Simulation summary

formula  space group  functional  unit cell volume (18 atoms) [Å³]
Sc5PtSb3  P63/mcm  PBE  392.4